DFT results

Pd2Ga3 (P-3m1) by MACE-MPA-0 (machine-learned potential) → volume of the unit cell 83.73 Å³, number of atoms in the cell 5
Ti4CoBi2 (I4/mcm) by r2SCAN → cell volume V 539.3 Å³, number of atoms in the cell 28